Ba2IrPdAl4 (Amm2, #38) was studied in r2SCAN meta-GGA, where its ΔE_hull equals 1 meV per atom, its atomization energy per atom equals 4.37 eV per atom, its density of states at the Fermi energy equals 0.58 per eV per atom, its unrenormalized Sommerfeld coefficient γ_0 equals 10.96 mJ/(mol K²), its ρ equals 5.80 g/cm3 and its heat of formation with spin-orbit effects included equals -0.658 eV per atom.
Within r²SCAN+rVV10, Cs4PaO5 (I4, #79) is found to have a ΔE_hull of 38 meV per atom, an atomization energy per atom of 4.71 eV per atom, a density of states at the Fermi energy of 0.68 per eV per atom, an unrenormalized Sommerfeld coefficient γ_0 of 16.1 mJ/(mol K²), a ρ of 5.87 g/cm3 and a heat of formation with spin-orbit effects included of -2.333 eV per atom.
Mo9O26 (P2/c, #13) was studied in r2SCAN meta-GGA, where its ΔE_hull equals 0.0 meV per atom, its atomization energy per atom equals 5.65 eV per atom, its density of states at the Fermi energy equals 0.03 per eV per atom, its unrenormalized Sommerfeld coefficient γ_0 equals 2.8 mJ/(mol K²) and its ρ equals 4.24 g/cm3.
Within r2SCAN meta-GGA, HfFe4As2 (P42/mnm) is found to have a ΔE_hull of 91 meV per atom, an atomization energy per atom of 4.67 eV per atom, a density of states at the Fermi energy of 0.59 per eV per atom, an unrenormalized Sommerfeld coefficient γ_0 of 9.66 mJ/(mol K²), a ρ of 9.42 g/cm3 and a heat of formation with spin-orbit effects included of -0.277 eV per atom.
Within r2SCAN meta-GGA, Na2ZnF5 (Immm, #71) is found to have a ΔE_hull of 19 meV per atom, an atomization energy per atom of 3.47 eV per atom, a density of states at the Fermi energy of 0.24 per eV per atom, an unrenormalized Sommerfeld coefficient γ_0 of 4.56 mJ/(mol K²) and a ρ of 3.30 g/cm3.
Zr2Cu2In (Cmmm, #65) was studied in r2SCAN meta-GGA, where its ΔE_hull equals 46 meV per atom, its atomization energy per atom equals 4.61 eV per atom, its density of states at the Fermi energy equals 0.53 per eV per atom, its unrenormalized Sommerfeld coefficient γ_0 equals 6.20 mJ/(mol K²) and its ρ equals 7.77 g/cm3.
CuAuIn2Te4 (I-42m, #121) was studied in r²SCAN+rVV10, where its ΔE_hull equals 25 meV per atom, its atomization energy per atom equals 3.19 eV per atom, its density of states at the Fermi energy equals 0.002 per eV per atom, its unrenormalized Sommerfeld coefficient γ_0 equals 0.048 mJ/(mol K²), its ρ equals 6.65 g/cm3 and its heat of formation with spin-orbit effects included equals -0.277 eV per atom.
Within r2SCAN meta-GGA, CuSe2 (P63/mmc, #194) is found to have a ΔE_hull of 29 meV per atom, an atomization energy per atom of 3.09 eV per atom, a density of states at the Fermi energy of 0.48 per eV per atom, an unrenormalized Sommerfeld coefficient γ_0 of 3.42 mJ/(mol K²) and a ρ of 5.91 g/cm3.
Within r2SCAN meta-GGA, Ca2NiAl4Sn2 (I4/mmm, #139) is found to have a ΔE_hull of 21 meV per atom, an atomization energy per atom of 3.80 eV per atom, a density of states at the Fermi energy of 0.34 per eV per atom, an unrenormalized Sommerfeld coefficient γ_0 of 7.20 mJ/(mol K²), a ρ of 4.23 g/cm3 and a heat of formation with spin-orbit effects included of -0.498 eV per atom.
Within r2SCAN meta-GGA, Ca2Ag2Ge (C2/m, #12) is found to have a ΔE_hull of 96 meV per atom, an atomization energy per atom of 3.13 eV per atom, a density of states at the Fermi energy of 0.65 per eV per atom, an unrenormalized Sommerfeld coefficient γ_0 of 7.60 mJ/(mol K²) and a ρ of 5.08 g/cm3.
CsBiCuTe3 (P21/m) was studied in r²SCAN+rVV10, where its ΔE_hull equals 59 meV per atom, its atomization energy per atom equals 2.97 eV per atom, its density of states at the Fermi energy equals 0.48 per eV per atom, its unrenormalized Sommerfeld coefficient γ_0 equals 6.72 mJ/(mol K²), its ρ equals 5.96 g/cm3 and its heat of formation with spin-orbit effects included equals -0.436 eV per atom.
Within r2SCAN meta-GGA, ScPtSi (P-6m2, #187) is found to have a ΔE_hull of 76 meV per atom, an atomization energy per atom of 5.99 eV per atom, a density of states at the Fermi energy of 0.34 per eV per atom, an unrenormalized Sommerfeld coefficient γ_0 of 2.43 mJ/(mol K²), a ρ of 8.91 g/cm3 and a heat of formation with spin-orbit effects included of -1.187 eV per atom.
BaMg2Zn6 (Immm, #71) was studied in r2SCAN meta-GGA, where its ΔE_hull equals 84 meV per atom, its atomization energy per atom equals 1.72 eV per atom, its density of states at the Fermi energy equals 0.42 per eV per atom, its unrenormalized Sommerfeld coefficient γ_0 equals 8.91 mJ/(mol K²) and its ρ equals 5.00 g/cm3.
Within r2SCAN meta-GGA, Ti13Co2 (P-1, #2) is found to have a ΔE_hull of 97 meV per atom, an atomization energy per atom of 4.70 eV per atom, a density of states at the Fermi energy of 1.04 per eV per atom, an unrenormalized Sommerfeld coefficient γ_0 of 36.9 mJ/(mol K²) and a ρ of 5.05 g/cm3.
AsTe (I4/mmm) was studied in r²SCAN+rVV10, where its ΔE_hull equals 114 meV per atom, its atomization energy per atom equals 2.67 eV per atom, its density of states at the Fermi energy equals 0.31 per eV per atom, its unrenormalized Sommerfeld coefficient γ_0 equals 1.46 mJ/(mol K²), its ρ equals 6.24 g/cm3 and its heat of formation with spin-orbit effects included equals 0.110 eV per atom.
MgCu2-type ScFe2 was studied in r2SCAN meta-GGA, where its ΔE_hull equals 0.0 meV per atom, its atomization energy per atom equals 4.62 eV per atom, its density of states at the Fermi energy equals 0.63 per eV per atom, its unrenormalized Sommerfeld coefficient γ_0 equals 4.44 mJ/(mol K²) and its ρ equals 5.96 g/cm3.
Pr2Co2I (P63/mmc, #194) was studied in r²SCAN+rVV10, where its ΔE_hull equals 0.0 meV per atom, its density of states at the Fermi energy equals 0.55 per eV per atom, its unrenormalized Sommerfeld coefficient γ_0 equals 6.55 mJ/(mol K²), its ρ equals 6.95 g/cm3, its net moment of the non-4f electrons equals 2.58 μB per formula unit and its heat of formation with spin-orbit effects included equals -0.571 eV per atom.
TiVZn6 (P-6m2, #187) was studied in r2SCAN meta-GGA, where its ΔE_hull equals 34 meV per atom, its atomization energy per atom equals 2.41 eV per atom, its density of states at the Fermi energy equals 0.48 per eV per atom, its unrenormalized Sommerfeld coefficient γ_0 equals 8.96 mJ/(mol K²) and its ρ equals 7.15 g/cm3.
Ca3YAg4 (P4/mmm, #123) was studied in r2SCAN meta-GGA, where its ΔE_hull equals 23 meV per atom, its atomization energy per atom equals 3.02 eV per atom, its density of states at the Fermi energy equals 0.81 per eV per atom, its unrenormalized Sommerfeld coefficient γ_0 equals 15.36 mJ/(mol K²) and its ρ equals 5.37 g/cm3.
Mg2Hf4Zr (Cmmm, #65) was studied in r2SCAN meta-GGA, where its ΔE_hull equals 89 meV per atom, its atomization energy per atom equals 4.86 eV per atom, its density of states at the Fermi energy equals 0.81 per eV per atom, its unrenormalized Sommerfeld coefficient γ_0 equals 13.30 mJ/(mol K²), its ρ equals 8.76 g/cm3 and its heat of formation with spin-orbit effects included equals 0.077 eV per atom.
Within r2SCAN meta-GGA, Mg3Ni6Si5 (Pmmn, #59) is found to have a ΔE_hull of 47 meV per atom, an atomization energy per atom of 4.45 eV per atom, a density of states at the Fermi energy of 0.50 per eV per atom, an unrenormalized Sommerfeld coefficient γ_0 of 16.4 mJ/(mol K²) and a ρ of 5.17 g/cm3.
In experiments on CaNi5 (P6/mmm), the density is 6.5 g/cm³. CaNi5 (P6/mmm, #191) was studied in r2SCAN meta-GGA, where its ΔE_hull equals 1 meV per atom, its atomization energy per atom equals 4.30 eV per atom, its density of states at the Fermi energy equals 0.87 per eV per atom, its unrenormalized Sommerfeld coefficient γ_0 equals 12.30 mJ/(mol K²) and its ρ equals 6.90 g/cm3.
Within r²SCAN+rVV10, Ca2PuI6 (C2/m, #12) is found to have a ΔE_hull of 22 meV per atom, an atomization energy per atom of 3.55 eV per atom, a density of states at the Fermi energy of 0.08 per eV per atom, an unrenormalized Sommerfeld coefficient γ_0 of 1.71 mJ/(mol K²), a ρ of 4.88 g/cm3 and a heat of formation with spin-orbit effects included of -1.628 eV per atom.
Ca3AgGa3Si2 (P-62m, #189) was studied in r2SCAN meta-GGA, where its ΔE_hull equals 78 meV per atom, its atomization energy per atom equals 3.47 eV per atom, its density of states at the Fermi energy equals 0.18 per eV per atom, its unrenormalized Sommerfeld coefficient γ_0 equals 3.69 mJ/(mol K²) and its ρ equals 4.44 g/cm3.